Calculated properties

We ran PBEsol+SOC on Pb2MnWO6 in Fm-3m and found that its calculated bandgap energy is 0.00 eV. When MgCdZnO3 in P3m1 (biaxially strained by -1% in the (0001) plane) is calculated with TASK, the calculated bandgap energy is 1.79 eV. We ran GW (G0W0@r2SCAN) on tetragonal SrZrO3 in I4/mcm and found that its calculated bandgap energy is 5.83 eV. When Tl5Br6 in C2/m is calculated with r2SCAN+rVV10, the calculated bandgap energy is 0.00 eV.